DFT results

Formula & Space group & Case & Method & C adsorption energy (r2SCAN) [eV] \\
\hline
UAs$_2$ & No. 129 & (001)-oriented surface & r2SCAN & 3.87 \\